{"formula": "Ag2CaS4W", "sg": "P-1, triclinic", "xc": "DFT-r2SCAN", "cell volume V [Å³]": 1334, "number of atoms in the cell": 64, "volume per atom [Å³]": 20.85}
{"formula": "AuBaO2", "sg": "P4/mmm, tetragonal", "xc": "DFT-r2SCAN", "cell volume V (Z = 1) [Å³]": 67.84}
{"formula": "Cl2FrK", "sg": "R-3m, rhombohedral", "xc": "DFT-r2SCAN", "cell volume V (hexagonal axes, Z = 3) [Å³]": 454.4}
{"formula": "Cd2MgS2Se", "sg": "P3m1, trigonal", "xc": "PBE+D3(BJ)", "cell volume V (Z = 1) [Å³]": 150.8, "volume per atom [Å³]": 25.13}